First-principles data

1. amorphous Ge<sub>0.18</sub>Sb<sub>0.24</sub>S<sub>0.58</sub>: r2SCAN+rVV10 (remark: a learned potential made the glass) density d 3.66 g/cm3
2. ZnPt<sub>3</sub>V<sub>2</sub> in P4/mmm, under uniaxial strain of -1.5% in the [001] direction: LDA near-Fermi-level density of states (DOS, window half-width ≈ 0.2 eV) 0.598 states/eV per atom, strain-induced change in total energy 2.801 meV atom⁻¹, uniaxial stress (tension positive) -4.111 GPa
3. MgPbP2 in I-42d: GAM (remark: doubtful) ε<sub>s</sub> 15.1
4. PuNiCe<sub>2</sub>S<sub>5</sub> in Cmc2<sub>1</sub>: r2SCAN magnitude of the spin contribution to the cerium magnetic moment in the presence of SOC 0.94 μB, magnitude of the spin contribution to the nickel magnetic moment in the presence of SOC 0.70 μB, magnitude of the spin contribution to the plutonium magnetic moment in the presence of SOC 4.35 μB, total spin moment M<sub>spin</sub> with spin–orbit coupling (SOC) 5.83 μB per formula unit